Within r²SCAN, LaRuSi in P4/nmm, No. 129 is found to have a number of 5d electrons per lanthanum atom in filled states of 2.2, a band center ε_5d − E_F of occupied La states of -1.96 eV, a number of 4f electrons per lanthanum atom in filled states of 0.2, a band center ε_4f − E_F of occupied La states of -1.78 eV, a number of 4d electrons per ruthenium atom in filled states of 7.4 and a band center ε_4d − E_F of occupied Ru states of -2.53 eV.

Nb₃Mn₈In in Cm, No. 8 was studied in r²SCAN, where its number of 5p electrons per indium atom in filled states equals 2.8 and its band center ε_5p − E_F of occupied In states equals -3.29 eV.

Within r²SCAN, Mg6NbGa12 in R-3 is found to have a number of 4d electrons per niobium atom in filled states of 4.5, a band center ε_4d − E_F of occupied Nb states of -2.19 eV, a number of 4s electrons per gallium atom in filled states of 1.3, a band center ε_4s − E_F of occupied Ga states of -5.92 eV, a number of 4p electrons per gallium atom in filled states of 2.3 and a band center ε_4p − E_F of occupied Ga states of -3.68 eV.

Within r²SCAN, BaTa(BF₄)F₆ in P2/c, No. 13 is found to have a number of 2p electrons per fluorine atom in filled states of 5.6 and a barycentre of the filled part of the F 2p band referenced to the valence band edge E_v of -1.63 eV.

RbLiSeCl6 in P312 was studied in r2SCAN+rVV10, where its number of 4p electrons per rubidium atom in filled states equals 6.0, its barycentre of the filled part of the Rb 4p band referenced to the valence band edge E_v equals -8.62 eV, its number of 4p electrons per selenium atom in filled states equals 2.9, its number of 3p electrons per chlorine atom in filled states equals 5.4 and its barycentre of the filled part of the Cl 3p band referenced to the valence band edge E_v equals -1.31 eV.

Within r²SCAN, YZrP₂ in P4/mmm, No. 123 is found to have a number of 4d electrons per yttrium atom in filled states of 2.2, a number of 4d electrons per zirconium atom in filled states of 2.9, a band center ε_4d − E_F of occupied Zr states of -3.28 eV, a number of 3p electrons per phosphorus atom in filled states of 3.9 and a band center ε_3p − E_F of occupied P states of -3.50 eV.

ErZnTl in P63/mmc was studied in r²SCAN, where its number of 6p electrons per thallium atom in filled states equals 3.0 and its band center ε_6p − E_F of occupied Tl states equals -2.38 eV.

Sr₃SeS₂ in Immm, No. 71 was studied in r2SCAN+rVV10, where its number of 4p electrons per selenium atom in filled states equals 5.5, its barycentre of the filled part of the Se 4p band referenced to the valence band edge E_v equals -1.06 eV, its number of 3p electrons per sulfur atom in filled states equals 5.5 and its barycentre of the filled part of the S 3p band referenced to the valence band edge E_v equals -1.24 eV.

Ta₂CrCo₃ in R3̄m, No. 166 was studied in r²SCAN, where its number of 5d electrons per tantalum atom in filled states equals 4.1, its band center ε_5d − E_F of occupied Ta states equals -2.61 eV, its number of 3d electrons per chromium atom in filled states equals 5.2, its band center ε_3d − E_F of occupied Cr states equals -2.10 eV, its number of 3d electrons per cobalt atom in filled states equals 7.7 and its band center ε_3d − E_F of occupied Co states equals -2.69 eV.

Hf₂Zn₃Al in P6₃/mmc, No. 194 was studied in r²SCAN, where its number of 5d electrons per hafnium atom in filled states equals 3.5, its band center ε_5d − E_F of occupied Hf states equals -1.83 eV, its number of 3d electrons per zinc atom in filled states equals 9.9, its band center ε_3d − E_F of occupied Zn states equals -7.55 eV, its number of 3p electrons per aluminum atom in filled states equals 3.1 and its band center ε_3p − E_F of occupied Al states equals -3.40 eV.

Within r2SCAN+rVV10, AgSe₄ in P2₁/c, No. 14 is found to have a number of 4d electrons per silver atom in filled states of 9.7, a band center ε_4d − E_F of occupied Ag states of -4.33 eV, a number of 4p electrons per selenium atom in filled states of 4.2 and a band center ε_4p − E_F of occupied Se states of -3.35 eV.

YRhPtSi₂ in I4̄m2, No. 119 was studied in r²SCAN, where its number of 4d electrons per yttrium atom in filled states equals 2.1, its band center ε_4d − E_F of occupied Y states equals -3.05 eV, its number of 4d electrons per rhodium atom in filled states equals 8.4, its band center ε_4d − E_F of occupied Rh states equals -3.39 eV, its number of 5d electrons per platinum atom in filled states equals 8.9 and its band center ε_5d − E_F of occupied Pt states equals -4.78 eV.

Sr₃YB₂₄ in Pmmm, No. 47 was studied in r²SCAN, where its number of 4d electrons per yttrium atom in filled states equals 1.5, its band center ε_4d − E_F of occupied Y states equals -4.38 eV, its number of 2p electrons per boron atom in filled states equals 2.5 and its band center ε_2p − E_F of occupied B states equals -5.22 eV.

Pd4Au2Al in P1 was studied in r²SCAN, where its number of 4d electrons per palladium atom in filled states equals 9.4, its band center ε_4d − E_F of occupied Pd states equals -2.65 eV, its number of 5d electrons per gold atom in filled states equals 9.7, its band center ε_5d − E_F of occupied Au states equals -4.31 eV, its number of 3p electrons per aluminum atom in filled states equals 2.0 and its band center ε_3p − E_F of occupied Al states equals -4.09 eV.

C₁₃H₁₁BrO₂S in P1̄, No. 2 was studied in r2SCAN+rVV10, where its number of 3p electrons per sulfur atom in filled states equals 2.7, its barycentre of the filled part of the S 3p band referenced to the valence band edge E_v equals -4.90 eV, its number of 4p electrons per bromine atom in filled states equals 5.0 and its barycentre of the filled part of the Br 4p band referenced to the valence band edge E_v equals -2.61 eV.

Within r²SCAN, La₃PO₃ in C2/m, No. 12 is found to have a number of 5d electrons per lanthanum atom in filled states of 1.3, a barycentre of the filled part of the La 5d band referenced to the valence band edge E_v of -3.65 eV, a number of 4f electrons per lanthanum atom in filled states of 0.2, a barycentre of the filled part of the La 4f band referenced to the valence band edge E_v of -2.94 eV, a number of 3p electrons per phosphorus atom in filled states of 4.0 and a barycentre of the filled part of the P 3p band referenced to the valence band edge E_v of -1.23 eV.

Within r2SCAN+rVV10, Sn₃O₄ in P2₁/c, No. 14 is found to have a number of 5s electrons per tin atom in filled states of 1.2, a barycentre of the filled part of the Sn 5s band referenced to the valence band edge E_v of -5.01 eV, a number of 5p electrons per tin atom in filled states of 1.2, a barycentre of the filled part of the Sn 5p band referenced to the valence band edge E_v of -3.62 eV, a number of 2p electrons per oxygen atom in filled states of 5.0 and a barycentre of the filled part of the O 2p band referenced to the valence band edge E_v of -3.63 eV.

Ti5VC4 in C2/m was studied in r²SCAN, where its number of 3d electrons per titanium atom in filled states equals 2.8, its band center ε_3d − E_F of occupied Ti states equals -2.52 eV, its number of 3d electrons per vanadium atom in filled states equals 3.7, its band center ε_3d − E_F of occupied V states equals -3.17 eV, its number of 2p electrons per carbon atom in filled states equals 3.4 and its band center ε_2p − E_F of occupied C states equals -3.75 eV.

Within r2SCAN+rVV10, Ba3TiS5 in I4/mcm is found to have a number of 5p electrons per barium atom in filled states of 6.0, a barycentre of the filled part of the Ba 5p band referenced to the valence band edge E_v of -12.37 eV, a number of 3d electrons per titanium atom in filled states of 2.7, a number of 3p electrons per sulfur atom in filled states of 5.1 and a barycentre of the filled part of the S 3p band referenced to the valence band edge E_v of -2.08 eV.

Within r²SCAN, Y₂Co₃Ge in P6₃/mmc, No. 194 is found to have a number of 4p electrons per germanium atom in filled states of 3.3 and a band center ε_4p − E_F of occupied Ge states of -3.22 eV.

Cs₂Li₂SnI₆ in C2/m, No. 12 was studied in r2SCAN+rVV10, where its number of 5p electrons per cesium atom in filled states equals 6.0, its barycentre of the filled part of the Cs 5p band referenced to the valence band edge E_v equals -7.95 eV, its number of 5s electrons per tin atom in filled states equals 2.0, its barycentre of the filled part of the Sn 5s band referenced to the valence band edge E_v equals -5.21 eV, its number of 5p electrons per tin atom in filled states equals 1.6 and its number of 5p electrons per iodine atom in filled states equals 5.6.

Sr3Sb in Pnma was studied in r2SCAN+rVV10, where its number of 5s electrons per antimony atom in filled states equals 1.8, its band center ε_5s − E_F of occupied Sb states equals -9.21 eV, its number of 5p electrons per antimony atom in filled states equals 4.9 and its band center ε_5p − E_F of occupied Sb states equals -2.41 eV.

Within r2SCAN+rVV10, RbTl₄Br₅ in Immm, No. 71 is found to have a number of 4p electrons per rubidium atom in filled states of 6.0, a barycentre of the filled part of the Rb 4p band referenced to the valence band edge E_v of -9.96 eV, a number of 6s electrons per thallium atom in filled states of 2.0, a barycentre of the filled part of the Tl 6s band referenced to the valence band edge E_v of -3.81 eV, a number of 6p electrons per thallium atom in filled states of 0.8 and a number of 4p electrons per bromine atom in filled states of 5.4.

Within r2SCAN+rVV10, C₃₈H₃₄Br₂P₂Pd in P1̄, No. 2 is found to have a number of 4d electrons per palladium atom in filled states of 9.1, a barycentre of the filled part of the Pd 4d band referenced to the valence band edge E_v of -1.80 eV, a number of 2p electrons per carbon atom in filled states of 3.1, a number of 3p electrons per phosphorus atom in filled states of 2.8, a number of 1s electrons per hydrogen atom in filled states of 0.7 and a barycentre of the filled part of the H 1s band referenced to the valence band edge E_v of -5.60 eV.

Ba₃Fe₂IrO₉ in P6₃mc, No. 186 was studied in r2SCAN+U, where its number of 5p electrons per barium atom in filled states equals 5.9, its barycentre of the filled part of the Ba 5p band referenced to the valence band edge E_v equals -10.91 eV, its number of 3d electrons per iron atom in filled states equals 5.7, its barycentre of the filled part of the Fe 3d band referenced to the valence band edge E_v equals -5.39 eV, its number of 5d electrons per iridium atom in filled states equals 6.1 and its barycentre of the filled part of the Ir 5d band referenced to the valence band edge E_v equals -4.89 eV.

BaMgPtGa₂ in Imm2, No. 44 was studied in r²SCAN, where its number of 5p electrons per barium atom in filled states equals 5.9, its band center ε_5p − E_F of occupied Ba states equals -13.38 eV, its number of 5d electrons per platinum atom in filled states equals 9.3, its band center ε_5d − E_F of occupied Pt states equals -3.14 eV, its number of 4s electrons per gallium atom in filled states equals 1.4 and its band center ε_4s − E_F of occupied Ga states equals -6.06 eV.

Within r2SCAN+rVV10, SrCaNi in P2₁/m, No. 11 is found to have a number of 3d electrons per nickel atom in filled states of 9.1 and a band center ε_3d − E_F of occupied Ni states of -1.74 eV.

Within r2SCAN+rVV10, C₁₉H₁₄ClCuN₃O in P1̄, No. 2 is found to have a number of 2p electrons per nitrogen atom in filled states of 3.4, a barycentre of the filled part of the N 2p band referenced to the valence band edge E_v of -5.20 eV, a number of 1s electrons per hydrogen atom in filled states of 0.7, a barycentre of the filled part of the H 1s band referenced to the valence band edge E_v of -6.13 eV, a number of 3d electrons per copper atom in filled states of 9.3 and a barycentre of the filled part of the Cu 3d band referenced to the valence band edge E_v of -2.41 eV.

Mg₂NiO₃ in Immm, No. 71 was studied in r2SCAN+U, where its number of 3d electrons per nickel atom in filled states equals 8.2, its barycentre of the filled part of the Ni 3d band referenced to the valence band edge E_v equals -2.60 eV, its number of 2p electrons per oxygen atom in filled states equals 5.4 and its barycentre of the filled part of the O 2p band referenced to the valence band edge E_v equals -2.68 eV.

RbLiTlF₅ in C2/c, No. 15 was studied in r²SCAN, where its number of 4p electrons per rubidium atom in filled states equals 6.0, its barycentre of the filled part of the Rb 4p band referenced to the valence band edge E_v equals -6.59 eV, its number of 6s electrons per thallium atom in filled states equals 0.6, its barycentre of the filled part of the Tl 6s band referenced to the valence band edge E_v equals -4.43 eV, its number of 6p electrons per thallium atom in filled states equals 0.5 and its barycentre of the filled part of the Tl 6p band referenced to the valence band edge E_v equals -2.18 eV.

Within r2SCAN+rVV10, PdAu₂Te₆ in P3̄1m, No. 162 is found to have a number of 4d electrons per palladium atom in filled states of 9.1, a band center ε_4d − E_F of occupied Pd states of -3.77 eV, a number of 5d electrons per gold atom in filled states of 9.5, a band center ε_5d − E_F of occupied Au states of -4.98 eV, a number of 5s electrons per tellurium atom in filled states of 1.9 and a band center ε_5s − E_F of occupied Te states of -11.66 eV.

Within r²SCAN, Ag₃Au₃Zn₁₀ in P6̄2m, No. 189 is found to have a number of 4d electrons per silver atom in filled states of 9.9, a band center ε_4d − E_F of occupied Ag states of -5.51 eV, a number of 5d electrons per gold atom in filled states of 9.8, a band center ε_5d − E_F of occupied Au states of -5.25 eV, a number of 3d electrons per zinc atom in filled states of 10 and a band center ε_3d − E_F of occupied Zn states of -7.72 eV.